First-principles data

| compound | space group | system | method | remark | result |
|---|---|---|---|---|---|
| trigonal NiPd2Rh2 | P-3m1 | - | r2SCAN | - | formation energy 0.07 eV/atom |
| Ti2Nb3Mo4 | P-3m1 | (11-22) surface | r2SCAN+rVV10 | - | work function 3.80 eV |
| monoclinic Ca2InLaSe4 | P2/m | - | r2SCAN+rVV10 | - | bulk modulus 48 GPa |
| tetragonal B4Co4N3Y3 | I4/mmm | - | r2SCAN | - | reflectance (450 nm) 42 %; reflectance (550 nm) 43 %; reflectance (633 nm) 46 %; reflectance (650 nm) 47 % |
| zinc-blende MgSe | - | Mg self-interstitial, optimal growth conditions for forming the defect | r2SCAN+rVV10 with HSE06 band edges | further charges may be stable | formation energy with Fermi level in mid gap 0.17 eV |
| rhombohedral Ag2AsCl6K | R3 | - | r2SCAN+rVV10 | - | nearest neighbours (As–Cl) 2.41 Å; nearest neighbours (Ag–Cl) 2.58 Å; nearest neighbours (K–Cl) 3.03 Å |
| Cs2Sn2Sb2Te | C2/m | - | r2SCAN+rVV10 | - | reflectance (450 nm) 30 %; reflectance (550 nm) 28 %; reflectance (633 nm) 33 %; reflectance (650 nm) 36 % |
| half-Heusler GeIrNb | - | - | HSE06 | - | calculated least direct gap 1.96 eV; calculated band gap with spin-orbit coupling 1.27 eV; calculated least direct gap with spin-orbit coupling 1.86 eV |
| AgGaTe2 (110) on ZnSnSb2 (110) | - | - | r2SCAN+rVV10 with HSE06 band edges | not checked against measurements | valence offset (film less substrate) -0.52 eV; conduction offset (film less substrate) 0.17 eV |
| orthorhombic Ga3PdRu2(110) slab | Cmmm | terminated by a half layer of Pd, with Ga beneath | r2SCAN | - | tensile surface stress averaged over directions 2.0 N/m |
| tetragonal AgCu3Pd2 | P4/mmm | - | r2SCAN | - | field gradient Vzz (Pd) 0.77 ×10²¹ V/m²; field gradient's asymmetry (Pd) 0.00; quadrupole coupling size (Pd) 12.3 MHz; highest NQR line (Pd) 3.69 MHz; field gradient Vzz (Ag) -3.34 ×10²¹ V/m²; field gradient's asymmetry (Ag) 0.00 |
| tetragonal CaFS2Sn | P4/nmm | - | r2SCAN+SOC | The undoped crystal's own electrons and holes change the coefficient by 10 μV/K or more up to 10²¹ per cm³ at 300 K, up to 10²¹ at 600 K and up to 10²¹ at 900 K, and the second set's often at heavier doping and lower temperature too. Those values, of which some even have their sign reversed, hang on the overlap, and on giving electrons and holes the same relaxation time. r2SCAN can close a real gap | undoped Seebeck coefficient (300 K) -3 μV/K; undoped Seebeck coefficient (600 K) -6 μV/K; undoped Seebeck coefficient (900 K) -8 μV/K |